DFT results

When rhombohedral LuLiSe₂ (space group R3̄m, no. 166) is calculated with GGA-PBE, the total spin moment is 0.00 μB/formula unit.
When tetragonal Al₂ZnSe₄ (space group I4̄, no. 82) is calculated with HSE, the total spin moment is 0.00 μB/formula unit.
When tetragonal Co₄YGe₆ (space group I4̄2m, no. 121) is calculated with r²SCAN, the total spin moment is 0.00 μB/formula unit.
We ran r2SCAN+U on tetragonal CoNiLiF₆ (space group P4₂nm, no. 102) and found that its total spin moment is 0.00 μB/formula unit.